{"compound": "HfSnS₄", "space_group": "P2/m, monoclinic", "method": "r²SCAN+rVV10", "average on-site force constant of Hf [N/m]": 158, "average on-site force constant of Sn [N/m]": 171, "average on-site force constant of S [N/m]": 126}
{"compound": "CuScSb₂S₅", "space_group": "Cmc2₁, orthorhombic", "system": "Sn-on-Sb substitution, site 4a at 0 0.35 0.78", "method": "r²SCAN+rVV10 with HSE06 band edges", "acceptor ionization energy (0/-) [eV]": 0.03, "(0/-) thermodynamic transition level below the conduction band edge [eV]": 1.55}
{"compound": "Ta2NbW", "space_group": "Fm-3m", "method": "r2SCAN", "stiffness coefficient c11 [GPa]": 325, "stiffness coefficient c12 [GPa]": 171, "stiffness coefficient c44 [GPa]": 55.4}
{"compound": "Na₂GaF₅", "space_group": "P4/mmm, tetragonal", "method": "HISS", "remark": "doubtful", "harmonic average of the effective mass of holes over crystal directions [m0]": 2.953}